Computed values

formula; space group; method; total magnetic moment [μB per formula unit]
titanium iridium oxide (TiIr3O8); Immm, no. 71; DFT-r2SCAN; 0.00